{"compound": "sulvanite Cu3VS4", "space_group": "P-43m", "system": "interstitial H", "method": "DD-RSH-CAM", "(1+/0) CTL below the CBM [eV]": 2.52}
{"compound": "Ca3SeS2", "space_group": "P-3m1", "method": "DFT-r2SCAN", "hull distance [meV atom⁻¹]": 7, "E_coh per atom [eV atom⁻¹]": 4.86, "calculated density [g/cm3]": 3.03}